r2SCAN meta-GGA run on Co6H (cobalt hydride) in P-3m1, trigonal finished: D_calc = 8.72 g/cc, cohesive energy = 4.35 eV atom⁻¹, DOS at E_F = 0.55 per eV per atom
DFT (PBEsol) run on Ca2MgC3N6 in C2/m, monoclinic finished: longitudinal wave velocity of the polycrystalline aggregate = 6.887 km s⁻¹, polycrystalline transverse sound velocity = 3.089 km s⁻¹, Debye temperature from elastic constants = 440.9 K